MgBeSi$_{2}$As$_{4}$ (No. 82) by r2SCAN meta-GGA -> lowest q = 0 optical phonon frequency ν$_{opt}$ (minus sign if imaginary) 99.37 cm^-1, direction-averaged CLTE at room temperature 5.137 ×10⁻⁶ K⁻¹, Grüneisen parameter at room temperature 0.679, isobaric heat capacity at room temperature 172.08 J/(mol K), entropy S at T = 298.15 K 202.56 J/(mol K)